Computed values

| formula | symmetry | system | method | remark | result |
|---|---|---|---|---|---|
| Cs₅RbF₆ | No. 12 | - | r2SCAN | - | mean Bader charge (Cs) 0.89 e; mean Bader charge (Rb) 0.89 e; mean Bader charge (F) -0.89 e |
| K₃PbPu₃S₈ | No. 166 | - | r²SCAN+rVV10 | - | formation energy -1.7 eV/atom |
| Ga2GeO5 | Pnnm | O vacancy, site 4g at 0.07 0.14 0, in the growth that favours it most | r²SCAN with HSE06 band edges | further charges may be stable; The perfect crystal gains by a distortion that a defect or a carrier set off in another calculation, so it is probably unstable at 0 K, and these numbers are for the undistorted form | formation energy with Fermi level in mid gap 0.36 eV |
| NiCuBi₂ | No. 164 | - | r2SCAN | - | calculated band gap with spin-orbit coupling 0.00 eV |
| Zr₃Se | No. 62 | - | r2SCAN | - | mean Bader basin volume (Zr) 19.9 Å³; mean Bader basin volume (Se) 23.3 Å³ |
| paraelectric BaAl₂O₄ | - | O monovacancy (V(O)), crystallographic site 2c: x/a = 1/3, y/b = 2/3, z/c = 0.25 | r²SCAN with HSE06 band edges | further charges may be stable; The perfect crystal gains by a distortion that a defect or a carrier set off in another calculation, so it is probably unstable at 0 K, and these numbers are for the undistorted form | transition level above valence band (+2/+1) 2.72 eV; transition level below conduction band (+2/+1) 2.89 eV; transition level above valence band (+1/0) 3.25 eV; transition level below conduction band (+1/0) 2.36 eV |
| SrCu₂Sn₂ | No. 12 | - | HSE06 | - | lowest optical phonon at the zone centre (negative if imaginary) 92.99 cm⁻¹ |
| TiAgAl | No. 71 | - | PBEsol | - | lowest optical phonon at the zone centre (negative if imaginary) 80.13 cm⁻¹; electron-phonon coupling constant λ 0.547; electrons' mean free path at 300 K 2.795 nm |
| PbCO2Cl | C2/m | Te substituting for Cl, 1 in 8 | HSE06 | - | lattice constant a 6.132 Å; lattice constant b 6.080 Å; lattice constant c 9.759 Å; mean distance from the doped site to its 15 nearest neighbours 3.595 Å; change in volume per atom 4.580 % |
| Ta₂MnFe₃ | No. 194 | - | PBEsol+DMFT at 600 K with a fixed double counting | - | magnetic ions' share of the states at the poorer edge of the gap by DMFT, taken as 0 if there is no gap or a wide band sets it 0.00 % |
| RhPd3As2 | Ibam | - | r2SCAN | - | states at the Fermi level 0.41 per eV per atom |
| chalcopyrite BeSiAs₂ | No. 122 | - | r²SCANh | - | calculated band gap 1.8 eV |
| Ba2ScPd3Sb4 | P-4m2 | - | r²SCAN+rVV10 | - | colour CIELAB (L*) 69; colour CIELAB (a*) -2; colour CIELAB (b*) -2; colour CIELAB (C*) 3 |
| NbTa₂Ru₃ | No. 65 | - | HSE06 | - | density of states within about 0.4 eV of the Fermi level 0.510 states/eV per atom; shear modulus (Hill average) 102.0 GPa; Young's modulus (Hill average) 268.7 GPa; highest zone-centre vibration of the computed cell 230.2 cm⁻¹; Poisson's ratio (Hill average) 0.317; longitudinal speed of sound in a polycrystal 5.353 km/s |
| Pd₂As | No. 36 | - | r²SCAN with spin–orbit coupling | The undoped crystal's own electrons and holes change the coefficient by 10 μV/K or more up to 10²¹ per cm³ at 300 K, up to 10²¹ at 600 K and up to 10²¹ at 900 K, and the second set's often at heavier doping and lower temperature too. Those values, of which some even have their sign reversed, hang on the overlap, and on giving electrons and holes the same relaxation time. r2SCAN can close a real gap. HSE06 gives these bands no gap | undoped Seebeck coefficient (c, 300 K) -11 μV/K; undoped Seebeck coefficient (c, 600 K) -8 μV/K; undoped Seebeck coefficient (c, 900 K) -5 μV/K |
| C₁₁H₉AgCl₄N₂O₂ | No. 4 | - | r²SCAN+rVV10 | - | energy above hull 335 meV/atom; cohesive energy 4.66 eV/atom; density 2.23 g/cm³ |